First-principles data

Crystal; Symmetry; Case; Theory; Remark; Result
Cd3ZnSTe3; R3m; -; PBEsol; -; "VRH shear modulus G 16.62 GPa; Hill-averaged Young's modulus 44.54 GPa; second-order elastic constant C11 72.13 GPa; second-order elastic constant C12 33.78 GPa; second-order elastic constant C13 31.44 GPa"
Tl₂Al₂P₂SbAs; No. 25; SL with (m, n) = (1, 1); PET-OMat-S+D3(BJ) (machine-learned potential); -; "VRH shear modulus G 27.02 GPa; Hill-averaged Young's modulus 70.00 GPa; maximum phonon frequency at Γ (simulation cell) 381.7 cm⁻¹; Hill-averaged Poisson ratio 0.295; longitudinal wave speed c_L in a polycrystal 4.064 km/s; transverse wave speed c_T in a polycrystalline solid 2.190 km/s"
Nb2W2CN2; P1; -; PET-MAD-S 1.6 (machine-learned potential); -; "VRH shear modulus G 109.4 GPa; Hill-averaged Young's modulus 290.8 GPa; maximum phonon frequency at Γ (simulation cell) 731.0 cm⁻¹; energy difference ΔE with respect to the Imm2 ordered configuration -12.82 meV atom⁻¹; Hill-averaged Poisson ratio 0.330; longitudinal wave speed c_L in a polycrystal 5.960 km/s"
Ni3Pd; Imm2; -; MACE-MPA-0 (machine-learned potential); -; "VRH shear modulus G 76.72 GPa; Hill-averaged Young's modulus 202.9 GPa; Hill-averaged Poisson ratio 0.322; longitudinal wave speed c_L in a polycrystal 5.512 km/s; transverse wave speed c_T in a polycrystalline solid 2.822 km/s; Debye temperature from elastic wave velocities 409.1 K"
Sc₂HfZn₆; No. 191; -; MACE-MPA-0 (machine-learned potential); -; "VRH shear modulus G 55.70 GPa; Hill-averaged Young's modulus 136.5 GPa; second-order elastic constant C11 184.9 GPa; second-order elastic constant C12 46.30 GPa; second-order elastic constant C13 45.06 GPa; second-order elastic constant C33 118.0 GPa"
ordered SrTe₀.₂₅Se₀.₇₅; No. 123; -; SevenNet-0 (machine-learned potential); -; "VRH shear modulus G 19.85 GPa; Hill-averaged Young's modulus 50.51 GPa; second-order elastic constant C11 57.42 GPa; second-order elastic constant C12 32.05 GPa; second-order elastic constant C13 18.72 GPa; second-order elastic constant C33 79.08 GPa"
carbon ditelluride; No. 205; -; HSE06+D3; -; "VRH shear modulus G 1.85 GPa; Hill-averaged Young's modulus 4.69 GPa; second-order elastic constant C11 5.02 GPa; second-order elastic constant C12 2.46 GPa; second-order elastic constant C44 2.38 GPa; Hill-averaged Poisson ratio 0.264"
MgRh₂S₄; No. 227; at the lattice parameters of MnRh₂S₄; PET-OMat-S (machine-learned potential); -; "VRH shear modulus G 37.90 GPa; Hill-averaged Young's modulus 102.2 GPa; second-order elastic constant C11 147.2 GPa; second-order elastic constant C12 95.19 GPa; second-order elastic constant C44 48.82 GPa; Hill-averaged Poisson ratio 0.349"
Ti3Co4Ag; R-3m; -; PET-OMat-S (machine-learned potential); -; "VRH shear modulus G 50.14 GPa; Hill-averaged Young's modulus 136.2 GPa; second-order elastic constant C11 251.2 GPa; second-order elastic constant C12 127.7 GPa; second-order elastic constant C13 113.2 GPa; second-order elastic constant C33 236.3 GPa"
La2Rh4ZnIn5; Cmmm; -; PET-OMat-S (machine-learned potential); -; "VRH shear modulus G 30.00 GPa; Hill-averaged Young's modulus 81.15 GPa; maximum phonon frequency at Γ (simulation cell) 239.3 cm⁻¹; Hill-averaged Poisson ratio 0.353; longitudinal wave speed c_L in a polycrystal 3.917 km/s; transverse wave speed c_T in a polycrystalline solid 1.869 km/s"
Hf₄CoP; No. 97; -; PET-OMat-S (machine-learned potential); -; "VRH shear modulus G 51.02 GPa; Hill-averaged Young's modulus 135.6 GPa; second-order elastic constant C11 204.9 GPa; second-order elastic constant C12 115.6 GPa; second-order elastic constant C13 92.54 GPa; second-order elastic constant C33 182.2 GPa"
NbIrCo₂; No. 38; -; SevenNet-0 (machine-learned potential); -; "VRH shear modulus G 49.63 GPa; Hill-averaged Young's modulus 138.3 GPa; Hill-averaged Poisson ratio 0.394; longitudinal wave speed c_L in a polycrystal 4.734 km/s; transverse wave speed c_T in a polycrystalline solid 1.982 km/s; Debye temperature from elastic wave velocities 282.1 K"
LuScSb; I4/mmm; -; PET-OMat-S (machine-learned potential); -; "VRH shear modulus G 40.20 GPa; Hill-averaged Young's modulus 101.1 GPa; second-order elastic constant C11 105.5 GPa; second-order elastic constant C12 45.78 GPa; second-order elastic constant C13 45.68 GPa; second-order elastic constant C33 146.8 GPa"
AgAlSiTe₂Se₂; No. 5; -; HSE06; -; "VRH shear modulus G 18.30 GPa; Hill-averaged Young's modulus 45.91 GPa; mixing energy relative to AgAlSiTe₄ and AgAlSiSe₄ in the I4̄ structure 11.52 meV atom⁻¹; Hill-averaged Poisson ratio 0.255; longitudinal wave speed c_L in a polycrystal 3.377 km/s; transverse wave speed c_T in a polycrystalline solid 1.938 km/s"
CsIn3Br4; Cmmm; -; MACE-MPA-0 (machine-learned potential); -; "VRH shear modulus G 5.56 GPa; Hill-averaged Young's modulus 14.85 GPa; Hill-averaged Poisson ratio 0.335; longitudinal wave speed c_L in a polycrystal 2.360 km/s; transverse wave speed c_T in a polycrystalline solid 1.175 km/s; Debye temperature from elastic wave velocities 113.8 K"
Pd₂Au₅Hg₂; No. 12; -; PET-OMAD-S (machine-learned potential); -; "VRH shear modulus G 25.00 GPa; Hill-averaged Young's modulus 71.08 GPa; maximum phonon frequency at Γ (simulation cell) 157.1 cm⁻¹; Hill-averaged Poisson ratio 0.422; longitudinal wave speed c_L in a polycrystal 3.259 km/s; transverse wave speed c_T in a polycrystalline solid 1.199 km/s"
Cd₂SnGeAs₄; No. 39; -; PET-OMat-S (machine-learned potential); -; "VRH shear modulus G 21.96 GPa; Hill-averaged Young's modulus 56.78 GPa; maximum phonon frequency at Γ (simulation cell) 251.7 cm⁻¹; energy difference ΔE with respect to the I4̄2m ordered configuration 1.430 meV atom⁻¹; Hill-averaged Poisson ratio 0.293; longitudinal wave speed c_L in a polycrystal 3.772 km/s"
Cu2Cr2O7; C2/m; -; SevenNet-0 (machine-learned potential); doubtful: it relaxed to a cell whose proportions differ from the given one's by over 8%; "VRH shear modulus G 14.69 GPa; Hill-averaged Young's modulus 37.85 GPa; Hill-averaged Poisson ratio 0.289; longitudinal wave speed c_L in a polycrystal 3.650 km/s; transverse wave speed c_T in a polycrystalline solid 1.989 km/s; Debye temperature from elastic wave velocities 274.4 K"
BaPbTe2; P4/mmm; -; PBEsol; -; "VRH shear modulus G 18.25 GPa; Hill-averaged Young's modulus 47.02 GPa; second-order elastic constant C11 63.90 GPa; second-order elastic constant C12 39.81 GPa; second-order elastic constant C13 8.70 GPa"
MgMnCu4Si2S8; Pm; -; PET-OMat-S (machine-learned potential); -; "VRH shear modulus G 29.21 GPa; Hill-averaged Young's modulus 77.65 GPa; maximum phonon frequency at Γ (simulation cell) 498.5 cm⁻¹; mixing energy relative to MgCu₂SiS₄ and MnCu₂SiS₄ in the Pmn21 structure 0.167 meV atom⁻¹; Hill-averaged Poisson ratio 0.329; longitudinal wave speed c_L in a polycrystal 5.665 km/s"
TiSiP; P4/nmm; -; SevenNet-l3i5 (machine-learned potential); -; "VRH shear modulus G 54.78 GPa; Hill-averaged Young's modulus 146.8 GPa; second-order elastic constant C11 205.9 GPa; second-order elastic constant C12 153.9 GPa; second-order elastic constant C13 105.4 GPa; second-order elastic constant C33 235.2 GPa"
Au₁₂InSn₂; No. 87; -; PET-OMAD-S (machine-learned potential); -; "VRH shear modulus G 15.83 GPa; Hill-averaged Young's modulus 45.65 GPa; second-order elastic constant C11 148.8 GPa; second-order elastic constant C12 119.5 GPa; second-order elastic constant C13 123.2 GPa; second-order elastic constant C33 146.4 GPa"
MgZrAuAg; No. 216; -; SevenNet-0 (machine-learned potential); -; "VRH shear modulus G 19.12 GPa; Hill-averaged Young's modulus 54.07 GPa; second-order elastic constant C11 118.4 GPa; second-order elastic constant C12 98.04 GPa; second-order elastic constant C44 29.11 GPa; Hill-averaged Poisson ratio 0.414"
mercury tetraborate; No. 63; -; SevenNet-0 (machine-learned potential); -; "VRH shear modulus G 88.80 GPa; Hill-averaged Young's modulus 230.0 GPa; Hill-averaged Poisson ratio 0.295; longitudinal wave speed c_L in a polycrystal 7.296 km/s; transverse wave speed c_T in a polycrystalline solid 3.933 km/s; Debye temperature from elastic wave velocities 638.6 K"